Computed values

| Formula | Symmetry | System | Functional | Remark | Result |
|---|---|---|---|---|---|
| zinc-blende SiGe | F-43m | pair made of As at the Si position and a Si vacancy, chemically ordered alloy | HSE06 | As_Si–v_Si(+1) can rearrange into a lower defect; shallow levels aren't counted | maximum stable defect charge q 1 e |
| zinc-blende InP | F-43m | pair made of Mg at the In position and Mg at the In position | HSE06 | the host may rearrange around Mg_In–Mg_In(0); shallow levels aren't counted | maximum stable defect charge q 0 e |
| wurtzite AlN | - | pair made of Y at the Al position and Y at the Al position | HSE06 | shallow levels aren't counted | maximum stable defect charge q 1 e; lowest stable charge state -1 e |
| diamond cubic Si | Fd-3m | P on Si's site next to Zn on Si's site | HSE06 | shallow levels aren't counted | maximum stable defect charge q 0 e; lowest stable charge state -1 e |
| cubic GaAs | - | pair made of Cu at the Ga position and a Ga-on-As antisite | HSE06 | Cu_Ga–Ga_As(+2) can rearrange into a lower defect; Cu_Ga–Ga_As can rearrange into a lower defect; shallow levels aren't counted | maximum stable defect charge q 2 e |
| beta-Si3N4 | - | pair made of O at the N position and a N vacancy | HSE06 | shallow levels aren't counted | maximum stable defect charge q 2 e |
| 4H-SiC | - | pair made of As at the Si position and a C vacancy | HSE06 | shallow levels aren't counted | maximum stable defect charge q 3 e; lowest stable charge state -1 e |
| C | Fd-3m | Ge on C's site next to a vacancy of C | HSE06 | shallow levels aren't counted | maximum stable defect charge q 1 e; lowest stable charge state -2 e |
| α-quartz GeO2 | P3121 | Al on Ge's site next to Si on Ge's site | HSE06 | shallow levels aren't counted | maximum stable defect charge q 1 e; lowest stable charge state -1 e |
| h-BN | P6_3/mmc | pair made of Be at the B position and a B vacancy | HSE06 | Be_B–v_B(0) can rearrange into a lower defect; Be_B–v_B(0) has rearranged away from the named sites; Be_B–v_B can rearrange into a lower defect; shallow levels aren't counted | maximum stable defect charge q 0 e |
| monoclinic HfO2 | - | pair made of In at the Hf position and Mg at the Hf position | HSE06 | the host may rearrange around In_Hf–Mg_Hf(+2); shallow levels aren't counted | maximum stable defect charge q 2 e |
| cuprite (Cu2O) | - | pair made of Mg at the Cu position and Zn at the Cu position | HSE06 | shallow levels aren't counted | maximum stable defect charge q 2 e |